{"formula": "B1 Ca1 Pd1 Pt2", "sg": "#123", "xc": "r2SCAN", "magnitude of C_Q(Pd) [MHz]": 116, "Pd NQR frequency ν_NQR (highest line) [MHz]": 34.8, "zz component of the B electric-field-gradient tensor in its principal axis system [×10²¹ V/m²]": 0.80, "EFG asymmetry parameter η at the B site": 0.00, "magnitude of C_Q(B) [MHz]": 0.783, "B NQR frequency ν_NQR (highest line) [MHz]": 0.392}
{"formula": "Ga6 La1 Mg1", "sg": "#25", "xc": "r2SCAN", "magnitude of C_Q(Mg) [MHz]": 3.84, "Mg NQR frequency ν_NQR (highest line) [MHz]": 1.13}